{"compound": "ZrGeSiO6", "space_group": "P2", "method": "r²SCAN", "unit-cell volume [Å³]": 163.8, "number of formula units Z": 1}